With r2SCAN meta-GGA, we obtain for orthorhombic Ga2 Ir1 Sr1 (Pmmn, No. 59) a ΔH_f of -0.60 eV per atom.
Calculations on TiS3 (10-1) covered by Bi2O2Te (103) with r²SCAN+rVV10 yield a work of separation of 0.551 J/m², a shortest distance across the interface of 2.00 Å and an interface dipole potential of -0.383 eV.
Calculations on triclinic C14H12Br2O2 (P-1, No. 2) with r²SCAN+rVV10 yield an energy above the convex hull of 184 meV per atom, a cohesion energy of 4.98 eV per atom and a mass per unit volume of 2.01 g/cm^3.
Calculations on orthorhombic Ga3 Si1 Sr4 (Pmm2, No. 25) with r2SCAN meta-GGA yield a ΔH_f of -0.50 eV per atom.